Calculated properties

When C₁₃H₁₀Br₂FNO [P1̄] is calculated with r2SCAN+rVV10, the electron effective mass me* at 6° to [011̄] is 1.9 m₀, the electron effective mass me* at 19° to [111] is 2.8 m₀ and the mn* at 13° to the bc-plane normal is 9.0 m₀. We ran r2SCAN+U on Ba₂MnTiO₆ [Fm3̄m] and found that its ⟨V_Bader⟩(Ba) is 19.6 Å³, its ⟨V_Bader⟩(Mn) is 6.9 Å³, its ⟨V_Bader⟩(Ti) is 7.0 Å³ and its ⟨V_Bader⟩(O) is 11.7 Å³. When the Yb₂Zn₃Ge₃ (100) surface [C2/m] (top layer YbZn, then Zn) is calculated with r²SCAN, the γ_surf is 1.0 J/m^2. When Au₄(SO₄)Te [P2₁3] is calculated with DD-r2SCANH with spin-orbit coupling, the calculated band-gap energy is 1.1 eV. When ZrTi₅V₂Mn₄C₂ [I4̄m2] is calculated with r²SCAN, the elastic shear modulus is 80 GPa and the Young's modulus E is 196 GPa. When BaNd₂In₂O₇ [P4₂/mnm] (at a temperature of 300 K) is calculated with r²SCAN, the cutoff frequency for 50% of the phonon heat transport is 44 cm-1 and the cutoff frequency for 90% of the phonon heat transport is 176 cm-1. When Ni₃Ir₂Pt₂ [C2/m] is calculated with r2SCAN+SOC, the MAE/V is 6.52 MJ/m³, the E_MAE is 1.3 meV per magnetic atom, the magnetic hardness parameter κ is 5.55, the upper limit of the energy product is 53 kJ/m³ and the spin magnetization μ₀M is 0.52 T. When K₂NaMnO₄ [Fddd] is calculated with r2SCAN+U, the C11 is 65.5 GPa, the C12 is 26.0 GPa, the C13 is 31.5 GPa, the C22 is 83.1 GPa, the C23 is 34.7 GPa and the C33 is 61.9 GPa.